C2H7N5O4 (P21/c); r²SCAN+rVV10; Bader volume averaged over C sites: 6.0 Å^3; Bader volume averaged over H sites: 3.0 Å^3; Bader volume averaged over O sites: 15.0 Å^3; Bader volume averaged over N sites: 12.2 Å^3
monoclinic GaAg3La3 (C2/m, No. 12); r2SCAN meta-GGA; Bader volume averaged over La sites: 26.3 Å^3; Bader volume averaged over Ag sites: 28.8 Å^3; Bader volume averaged over Ga sites: 22.9 Å^3